At the r2SCAN meta-GGA level, tetragonal calcium cyanamide (No. 140) shows a cell volume V of 193.6 Å³ and a number of atoms in the cell of 16.
According to MACE-MPA-0 (machine-learned potential), hexagonal Ba2Zn2GeSn (No. 187) has a cell volume V of 181.7 Å³, a number of formula units Z of 1 and a volume per atom of 30.29 Å³.
According to PET-OMat-S (machine-learned potential), monoclinic ordered Cd0.4Hg0.6S0.2Te0.8 (No. 8) has a cell volume V (20 atoms) of 691.1 Å³.
At the AM05 level, Ba2SnO4 (Fddd) shows a cell volume V (Z = 8) of 1141 Å³.
According to HSE06 hybrid DFT, rhombohedral barium hexafluoronickelate(IV) (No. 166) has a cell volume V (hexagonal axes, Z = 3) of 330.1 Å³.
According to r2SCAN+rVV10, orthorhombic Bi5La3O8I4Cl4 (No. 25) has a cell volume V of 529.4 Å³ and a number of formula units Z of 1.
According to HSE06 hybrid DFT, NbRh2Co (P4/mmm) has a cell volume V (Z = 1) of 53.61 Å³ and a volume per atom of 13.40 Å³.
At the AM05 level, RbIrS2 (P-3m1) shows a cell volume V (4 atoms) of 84.67 Å³.